Calculated properties

Q: What does r2SCAN meta-GGA give for CuP2O6 (C2/c, No. 15)?
A: The theoretical E_g is 0.92 eV.

Task: estimate the r²SCAN+rVV10 result for La2GeS5 (P21/c).
Answer: average Bader charge of La 1.97 e, average Bader charge of Ge 1.44 e and average Bader charge of S -1.07 e

Task: estimate the r²SCAN with spin–orbit coupling result for mobile electrons in NaCu2NbS4 (Ama2, No. 40).
Answer: maximum power factor per unit relaxation time (PF/τ) at 300 K 11 ×10¹⁰ W/(m K² s), maximum power factor per unit relaxation time (PF/τ) at 600 K 19 ×10¹⁰ W/(m K² s) and maximum power factor per unit relaxation time (PF/τ) at 900 K 20 ×10¹⁰ W/(m K² s)

Q: What does PET-MAD-S 1.6 (machine-learned potential) give for SiS2 (Ibam, No. 72)?
A: The softest optical mode frequency at q = 0 (negative if unstable) is -67.36 1/cm.

Task: estimate the GW (G0W0 from r²SCAN) result for SrCaNCl (P-6m2, No. 187).
Answer: theoretical E_g 3.64 eV

Q: What does PET-OMat-S (machine-learned potential) give for Mg2BiAsP2 (P1, No. 1)?
A: The B_0 is 36 GPa.

Q: What does r2SCAN meta-GGA give for Mn3NiRh12 (P4/mmm, No. 123)?
A: The logarithmic volume derivative of the magnetic moment is 1.05 and the bulk modulus (K) is 225 GPa.

Task: estimate the r²SCAN+rVV10 result for TlScGeI6 (P312, No. 149).
Answer: E_hull 35 meV atom⁻¹, cohesion energy 3.02 eV atom⁻¹, density ρ 4.98 g/cm3 and SOC-corrected formation energy -0.840 eV atom⁻¹

Task: estimate the r²SCAN with HSE06's shift result for amorphous Ti0.83Pb0.17Ox (remark: a learned potential made the glass).
Answer: theoretical optical band gap (Tauc) 3.823 eV and real part of the refractive index at 633 nm 2.410

Task: estimate the PBE0 result for M-YTaO4 (C2/c).
Answer: softest optical mode frequency at q = 0 (negative if unstable) 117.0 1/cm

Task: estimate the GGA-PBEsol result for TaVPt2Al2 (P-4m2).
Answer: B_0 176 GPa

Q: What does r²SCAN+rVV10 give for amorphous Si0.86Sr0.08Al0.06Ox (remark: a learned potential made the glass; the cells have voids)?
A: The density ρ is 2.55 g/cm3.